Calculated properties

Within r²SCAN, ordered Cs0.5Na0.5Cl in No. 129 is found to have an electron effective mass of 0.42 mₑ.
Within r²SCAN, half-Heusler ScPtSb is found to have a lowest optical phonon frequency at Γ (imaginary shown as negative) of 153.6 cm^-1, a κl,avg (300 K) of 11.98 W/(m·K) and an orientation-averaged phonon thermal conductivity at 300 K for isotopically pure material of 12.05 W/(m·K).
a-ZrO2 with a crystalline ZrC overlayer was studied in r2SCAN with HSE06 band edges (remark: a learned potential made the glass; doubtful), where its Schottky barrier Φp equals 3.323 eV.
L21 HfPd2Sn ((001) in-plane biaxial strain of -1.6%) was studied in SevenNet-l3i5 (machine-learned potential), where its lowest optical phonon frequency at Γ (imaginary shown as negative) equals 61.93 cm^-1.
La4Sb2AsSe in No. 10 was studied in r2SCAN+rVV10, where its La 5d PDOS at EF (states/eV/La atom) equals 0.42, its La 4f PDOS at EF (states/eV/La atom) equals 0.064, its Sb 5s PDOS at EF (states/eV/Sb atom) equals 0.001, its Sb 5p PDOS at EF (states/eV/Sb atom) equals 0.078, its As 4s PDOS at EF (states/eV/As atom) equals 0.002 and its As 4p PDOS at EF (states/eV/As atom) equals 0.064.
Within r2SCAN+rVV10, NaCd4O5 in Immm is found to have a G of 49 GPa and a Young modulus of 130 GPa.
MgGa2O4 in Cm was studied in r²SCAN, where its V/N equals 10.2 Å3/atom.
full-Heusler Fe2TiSi was studied in HSE, where its V/N equals 11.1 Å3/atom.
LiAg2VS4 in No. 31 was studied in DD-r2SCANH with spin-orbit coupling, where its computed band gap equals 1.62 eV.
Within r²SCAN, BaZr2As2O in P4/mmm is found to have a η of the EFG at As of 0.00, a magnitude of the As quadrupole coupling constant of 18.0 MHz, a highest As NQR frequency of 8.99 MHz, a Vzz(O) of 1.86 ×10²¹ V/m², a η of the EFG at O of 0.00 and a magnitude of the O quadrupole coupling constant of 1.15 MHz.
Within r2SCAN+rVV10 with HSE06 band edges, the H_i defect in Ag2In2TeSe3 in No. 5 (in the growth limit that most favours this defect) is found to have a defect formation energy with EF halfway between the VBM and CBM of 1.31 eV.
MnPd6As in No. 123 was studied in r²SCAN, where its unscreened Drude plasma energy equals 3.95 eV, its lowest unscreened intraband plasma energy over electric-field directions equals 3.77 eV, its −Re(ε)/Im(ε) at a wavelength of 633 nm equals 0.05, its opaque-surface solar absorptance α_sol equals 36 %, its light transmittance τv of a 10 nm layer equals 15 % and its hyperbolic window width equals 0.00 eV.